First-principles data

## tetragonal NbZr2CN2 (I4mm)
r2SCAN results
unit cell volume: 143.0 Å³
number of formula units Z: 2